Simulation summary

CaF2-type NiSi2
functional: r²SCAN+rVV10
shear elastic modulus: 58 GPa
Young's modulus E: 156 GPa

CuAu-ordered CuInTe2 (P-4m2)
functional: r2SCAN meta-GGA
shear elastic modulus: 22 GPa
Young's modulus E: 57 GPa
experiment: CuInTe2 (chalcopyrite, I-42d): Young's modulus = 64 GPa (ultrasound)

FeRu2Be3 (P63/mmc)
functional: r2SCAN meta-GGA
shear elastic modulus: 98 GPa
Young's modulus E: 254 GPa

Zr2Nb4Al4C9 (R-3m)
functional: r2SCAN meta-GGA
shear elastic modulus: 165 GPa
Young's modulus E: 401 GPa

Hf4H7 (P-42m), nonmagnetic calculation
functional: r2SCAN meta-GGA
shear elastic modulus: 27 GPa
Young's modulus E: 77 GPa

LaPdZn4Ge2 (P4/mmm)
functional: r2SCAN meta-GGA
shear elastic modulus: 31 GPa
Young's modulus E: 83 GPa

NbMoFeB2 (Cmmm)
functional: r2SCAN meta-GGA
shear elastic modulus: 181 GPa
Young's modulus E: 445 GPa

TlAg3Te2 (P-1)
functional: r²SCAN+rVV10
shear elastic modulus: 10.6 GPa
Young's modulus E: 29.1 GPa

tetragonal Mo2B (I4/mcm)
functional: r2SCAN meta-GGA
shear elastic modulus: 157 GPa
Young's modulus E: 402 GPa

RbNbO3 (R3m)
functional: r²SCAN+rVV10
shear elastic modulus: 33 GPa
Young's modulus E: 91 GPa

MgIn3 (Pm-3m)
functional: DFT (PBE)
shear elastic modulus: 10 GPa
Young's modulus E: 27 GPa

cubic Rb2S
functional: r²SCAN+rVV10
shear elastic modulus: 8 GPa
Young's modulus E: 20 GPa

LiCaGdSn (F-43m)
functional: r2SCAN meta-GGA
shear elastic modulus: 25.7 GPa
Young's modulus E: 64 GPa

SrNdGaO4 (I4mm)
functional: r2SCAN meta-GGA
shear elastic modulus: 87 GPa
Young's modulus E: 220 GPa

MgTi2Pd2 (I4/mmm)
functional: r2SCAN meta-GGA
shear elastic modulus: 53 GPa
Young's modulus E: 139 GPa

GdYb2SnN (P4/mmm)
functional: r2SCAN meta-GGA
shear elastic modulus: 61.4 GPa
Young's modulus E: 147 GPa

Mg2PN3 (Cmc21)
functional: r2SCAN meta-GGA
shear elastic modulus: 94 GPa
Young's modulus E: 237 GPa

Pd2Tl (Pnma)
functional: r2SCAN meta-GGA
shear elastic modulus: 29 GPa
Young's modulus E: 82 GPa

chalcopyrite CuGaSe2
functional: r²SCAN+rVV10
shear elastic modulus: 32 GPa
Young's modulus E: 84 GPa

U2Be (P6/mmm)
functional: r2SCAN meta-GGA
shear elastic modulus: 196 GPa
Young's modulus E: 430 GPa

YbCd2Sb2 (P-3m1)
functional: r2SCAN meta-GGA
shear elastic modulus: 21 GPa
Young's modulus E: 55 GPa

CeBeN2 (I-42d)
functional: r2SCAN meta-GGA
shear elastic modulus: 60.9 GPa
Young's modulus E: 162 GPa

Mg3MnTe4 (Pm)
functional: r²SCAN+rVV10
shear elastic modulus: 11 GPa
Young's modulus E: 29 GPa

Sc2PtIn8 (P4/mmm)
functional: r2SCAN meta-GGA
shear elastic modulus: 23.7 GPa
Young's modulus E: 64 GPa